{"compound": "silicon(IV) oxide", "space_group": "Cc", "method": "r²SCAN", "shortest distance from O to its first shell of neighbours [Å]": 1.603, "longest distance from O to its first shell of neighbours [Å]": 1.616}